| crystal | space group | system | theory | remark | result |
|---|---|---|---|---|---|
| TaNbCu2Al2 | Amm2 | (110) surface | r²SCAN | - | surface energy per unit area 2.50 J/m^2 |
| monoclinic Sr₂Ti₃O₈ | C2/m | F on the O site (F_O), Wyckoff position 8j (0.1, 0.22, 0.89), chemical potential limit giving the lowest defect formation energy | r2SCAN with HSE06 band edges | further charges may be stable | defect formation energy at the valence band maximum (q = +1) -3.59 eV |